{"formula": "NiMn2(BO3)2", "sg": "P2_12_12", "xc": "r²SCAN+U", "energy of the lowest non-altermagnetic order relative to the lowest altermagnetic order [meV per magnetic atom]": 1.0}
{"formula": "copper vanadium iodide (CuVI3)", "sg": "P6_3/m", "xc": "r2SCAN meta-GGA", "energy of the lowest non-altermagnetic order relative to the lowest altermagnetic order [meV per magnetic atom]": -0.1, "mean altermagnetic band splitting [eV]": 0.000, "maximum altermagnetic splitting ΔE_max [eV]": 0.00, "current spin polarization P (maximized over direction) [%]": 0.0}
{"formula": "Na5Mn6Sb4As2", "sg": "Cmm2", "xc": "r2SCAN meta-GGA", "energy of the lowest non-altermagnetic order relative to the lowest altermagnetic order [meV per magnetic atom]": 0.2, "mean altermagnetic band splitting [eV]": 0.064, "maximum altermagnetic splitting ΔE_max [eV]": 0.29, "current spin polarization P (maximized over direction) [%]": 36}
{"formula": "lithium manganese germanide (LiMn2Ge)", "sg": "Cmcm", "xc": "DFT (PBE)", "energy of the lowest non-altermagnetic order relative to the lowest altermagnetic order [meV per magnetic atom]": 77.8, "mean altermagnetic band splitting [eV]": 0.250, "maximum altermagnetic splitting ΔE_max [eV]": 0.94, "current spin polarization P (maximized over direction) [%]": 37}